DFT results

## ordered In0.5Ga0.5Te in I222
GGA-PBEsol results
ΔE_f: -0.2 eV per atom

## MgZn5 intermetallic in P-6m2
MACE-MPA-0 (machine-learned potential) results
ΔE_f: 0.0 eV per atom